GaRh2Mg2 (P4/mbm, tetragonal) was studied in r2SCAN, where its E_hull equals 5 meV per atom, its cohesive energy equals 4.05 eV atom⁻¹, its DOS at E_F equals 0.24 per eV per atom, its bare electronic specific heat coefficient γ equals 2.80 mJ/(mol K²) and its mass per unit volume equals 6.58 g/cm^3.

NaCl-type LaP was studied in r²SCAN+rVV10, where its E_hull equals 0.0 meV per atom, its cohesive energy equals 5.71 eV atom⁻¹, its DOS at E_F equals 0.016 per eV per atom, its bare electronic specific heat coefficient γ equals 0.08 mJ/(mol K²) and its mass per unit volume equals 5.09 g/cm^3. In the lab, LaP (Fm-3m) shows a cohesive energy of 1050 kJ/mol (heats of formation), a Sommerfeld coefficient of 0.8 mJ/(mol K²) (specific heat) and a density of 5.22 g/cm³.